DFT results

Task: estimate the r2SCAN result for K2PaIrO6 (space group Fm-3m).
Answer: absolute local spin moment on Ir including SOC 0.57 Bohr magnetons

Task: estimate the r2SCAN result for CaBiCr2O8 (space group I-4m2, #119).
Answer: absolute local spin moment on Cr including SOC 0.42 Bohr magnetons and total spin moment M_spin with spin–orbit coupling (SOC) 0.97 μB per formula unit

Q: What does r2SCAN give for CsIrTeO6 (space group Imma, #74)?
A: The absolute local spin moment on Ir including SOC is 0.59 Bohr magnetons.

Task: estimate the r2SCAN result for TlBa2OsO6 (space group C2/m, #12).
Answer: absolute local spin moment on Os including SOC 0.37 Bohr magnetons

Q: What does r2SCAN+rVV10 give for PuTe (space group Fm-3m, #225)?
A: The absolute local spin moment on Pu including SOC is 5.07 Bohr magnetons.

Q: What does r2SCAN give for HfZrCr4 (space group F222)?
A: The absolute local spin moment on Cr including SOC is 2.36 Bohr magnetons.

Task: estimate the r2SCAN+rVV10 result for Ba7AgSb2O2 (space group I4/mmm).
Answer: absolute local spin moment on Ag including SOC 0.33 Bohr magnetons

Task: estimate the r2SCAN result for MgHfCoIr (space group F-43m, #216).
Answer: absolute local spin moment on Co including SOC 1.24 Bohr magnetons

Q: What does r2SCAN+U+rVV10 give for LiFe2I6 (space group C2/c, #15)?
A: The absolute local spin moment on Fe including SOC is 3.69 Bohr magnetons and the absolute local spin moment on I including SOC is 0.10 Bohr magnetons.

Task: estimate the r2SCAN result for Sc3NiIr2 (space group P-3m1, #164).
Answer: absolute local spin moment on Ni including SOC 0.44 Bohr magnetons

Q: What does r2SCAN give for Ni2PtSb (space group P4/mmm, #123)?
A: The absolute local spin moment on Ni including SOC is 0.18 Bohr magnetons.

Task: estimate the r2SCAN result for Ni2PtAu (space group Pmmm, #47).
Answer: absolute local spin moment on Ni including SOC 0.84 Bohr magnetons, absolute local spin moment on Pt including SOC 0.31 Bohr magnetons and total spin moment M_spin with spin–orbit coupling (SOC) 1.88 μB per formula unit

Q: What does r2SCAN give for PtRhO4 (space group Cmmm)?
A: The absolute local spin moment on Rh including SOC is 0.28 Bohr magnetons and the total spin moment M_spin with spin–orbit coupling (SOC) is 0.76 μB per formula unit.

Q: What does r2SCAN+U give for RbLiUBr5 (space group C2/c, #15)?
A: The absolute local spin moment on U including SOC is 2.68 Bohr magnetons and the total spin moment M_spin with spin–orbit coupling (SOC) is 2.90 μB per formula unit.

Q: What does r2SCAN+U give for BiCrWO6 (space group P42nm)?
A: The absolute local spin moment on Cr including SOC is 2.43 Bohr magnetons.

Q: What does r2SCAN+rVV10 give for NaCmSe2 (space group R-3m, #166)?
A: The abs(m_s) on Cm (SOC) is 6.58 Bohr magnetons.

Q: What does r2SCAN give for Pb2CmSbO6 (space group C2/c, #15)?
A: The abs(m_s) on Cm (SOC) is 6.15 Bohr magnetons.

Task: estimate the r2SCAN+U result for SrCeO2I (space group Cmcm).
Answer: absolute local spin moment on Ce including SOC 0.91 Bohr magnetons and total spin moment M_spin with spin–orbit coupling (SOC) 0.99 μB per formula unit

Task: estimate the r2SCAN+U result for K4CaPu3O8 (space group R-3m, #166).
Answer: absolute local spin moment on Pu including SOC 3.99 Bohr magnetons and total spin moment M_spin with spin–orbit coupling (SOC) 13.55 μB per formula unit

Q: What does r2SCAN give for V2RhPt5 (space group Amm2, #38)?
A: The absolute local spin moment on V including SOC is 1.02 Bohr magnetons, the absolute local spin moment on Rh including SOC is 0.32 Bohr magnetons and the total spin moment M_spin with spin–orbit coupling (SOC) is 1.46 μB per formula unit.

Q: What does r2SCAN+U give for Ba2PuPoO6 (space group P-1, #2)?
A: The absolute local spin moment on Pu including SOC is 3.38 Bohr magnetons and the total spin moment M_spin with spin–orbit coupling (SOC) is 3.83 μB per formula unit.

Task: estimate the r2SCAN result for Hf4Fe2Al5 (space group P2/m, #10).
Answer: absolute local spin moment on Fe including SOC 1.38 Bohr magnetons and total spin moment M_spin with spin–orbit coupling (SOC) 1.62 μB per formula unit

Q: What does r2SCAN+rVV10 give for Sr2MnHfSe5 (space group Cmc21)?
A: The absolute local spin moment on Mn including SOC is 4.12 Bohr magnetons.

Task: estimate the r2SCAN+U result for Cr2SnV3(PO4)6 (space group P1, #1).
Answer: absolute local spin moment on V including SOC 1.49 Bohr magnetons and total spin moment M_spin with spin–orbit coupling (SOC) 9.00 μB per formula unit

Q: What does r2SCAN+U give for Mn2SnF8 (space group C2/m, #12)?
A: The absolute local spin moment on Mn including SOC is 4.25 Bohr magnetons.

Q: What does r2SCAN give for VRu2Ir (space group Amm2, #38)?
A: The absolute local spin moment on V including SOC is 0.58 Bohr magnetons, the absolute local spin moment on Ru including SOC is 0.14 Bohr magnetons and the total spin moment M_spin with spin–orbit coupling (SOC) is 0.34 μB per formula unit.

Q: What does r2SCAN+U give for TlBa2PuF8 (space group I-4m2, #119)?
A: The absolute local spin moment on Pu including SOC is 4.34 Bohr magnetons and the total spin moment M_spin with spin–orbit coupling (SOC) is 4.85 μB per formula unit.

Q: What does r2SCAN+rVV10 give for Fr2RbEuCl6 (space group R-3m, #166)?
A: The absolute local spin moment on Eu including SOC is 6.07 Bohr magnetons and the total spin moment M_spin with spin–orbit coupling (SOC) is 5.98 μB per formula unit.

Task: estimate the r2SCAN+rVV10 result for OsCl4 (space group Cmmm, #65).
Answer: absolute local spin moment on Os including SOC 1.00 Bohr magnetons

Task: estimate the r2SCAN+rVV10 result for Tl2Ag2PuTe4 (space group C2/m).
Answer: absolute local spin moment on Pu including SOC 4.49 Bohr magnetons

Task: estimate the r2SCAN result for LaNpN3 (space group Pnma, #62).
Answer: absolute local spin moment on Np including SOC 1.05 Bohr magnetons

Task: estimate the r2SCAN+U result for Co2Ta2O7 (space group C2/m, #12).
Answer: absolute local spin moment on Co including SOC 2.59 Bohr magnetons